Computed values

Calculations on B2 NiAl (space group Pm-3m) with r2SCAN yield a K_0 of 178 GPa. Experiment gives NiAl (Pm-3m) a bulk modulus of 166 GPa.